Simulation summary

Within r2SCAN, tetragonal Ti5CoAs2 (I4/mcm) is found to have an A_ex of 1.3 pJ/m.
wurtzite ZnSe (P63mc) (-1.5% uniaxial strain along [1-100]) was studied in evGW0@r2SCAN, where its calculated minimum direct energy gap equals 2.703 eV. In the lab, unstrained ZnSe (wurtzite, P63mc) shows a band gap of 2.8 eV.